First-principles data

crystal; space group; functional; conventional cell volume [Å³]; number of formula units Z
Mg2Cu4SiGeS6Se2; Cm; r2SCAN meta-GGA; 629.1; 2